First-principles data

formula & symmetry & case & theory & remark & Sommerfeld constant [mJ/(mol K²)] \\
\hline
tetragonal Ir$_2$Ni$_5$Pt$_7$Ag$_2$ & I$\bar{4}$2m, tetragonal & - & PBEsol+DMFT & - & 74.56 \\
CuGaW2O6 & R3 & +1.6% biaxial strain in the (0001) plane & PBEsol+DMFT & - & 14.22 \\
monoclinic Ni$_3$Cu$_4$ & C2/m, monoclinic & (100)-oriented surface, film 5.4 angstroms in thickness & PBEsol+DMFT & - & 144.20 \\
L12 VPd$_3$ & - & uniaxially strained by +2.25% along [111], zero transverse strain & PBEsol+DMFT & not the ground state & 76.48 \\
Ta2VFe & P4/mmm & (110) surface, 4.3 Å film & PBEsol+DMFT & - & 19.388 \\
B2 HfRu & Pm$\bar{3}$m, cubic & - & PBEsol+DMFT & - & 0.942 \\
tetragonal Hf$_4$CrN$_4$ & I4/m, tetragonal & - & PBEsol+DMFT & - & 15.462 \\
tetragonal Ti$_2$TaZn & P4/mmm, tetragonal & (110)-oriented surface, film 4.5 angstroms in thickness & PBEsol+DMFT & - & 15.104 \\
C15 ZrCo$_2$ & - & uniaxial strain ε = -1.6% along [001] & PBEsol+DMFT & - & 13.212 \\
tetragonal HfTi$_2$In & P4/mmm, tetragonal & - & PBEsol+DMFT & - & 10.620 \\
1T-palladium diselenide (PdSe2) & - & P = 2 GPa & PBEsol+DMFT & - & 3.081 \\
MnAlSi & P4/nmm & - & PBEsol+DMFT & - & 39.60 \\
rhombohedral Ti$_2$GaC & R3m, rhombohedral & - & PBEsol+DMFT & - & 3.040 \\
tetragonal Fe$_2$NiAl$_3$ & P4/mmm, tetragonal & at the lattice parameters of Fe$_2$IrAl$_3$ & PBEsol+DMFT & - & 31.182 \\
Cr2TaNbC4 & R-3m & - & PBEsol+DMFT & - & 57.464 \\
orthorhombic GdCoSi$_3$ & Fmm2, orthorhombic & - & PBEsol+DMFT & - & 3.920 \\